| Crystal | Symmetry | Theory | Unit cell volume [Å³] | Number of atoms in the cell |
|---|---|---|---|---|
| SnPbGeSi3N8 | Pm | PET-OMat-S (machine-learned potential) | 180.3 | 14 |